With DFT (r2SCAN), we obtain for TiW$_3$Si$_2$ (Fmm2) a net magnetic moment of 0.0 μB/atom.
Calculations on NiZr$_2$S$_4$ (C2/m) with DFT (r2SCAN) yield a net magnetic moment of 0.0 μB/atom.